DFT results

formula; symmetry; method; layer strain upon isolation from the bulk [%]; center-to-center distance between adjacent layers in the bulk [angstrom]; shortest interatomic distance between layers [angstrom]
monoclinic Ba6P2Pt; C2/m, No. 12; r2SCAN+rVV10; 0.9; 7.82; 5.14
monoclinic Al4P6S18; C2, No. 5; r2SCAN+rVV10; 0.0; 6.43; 3.71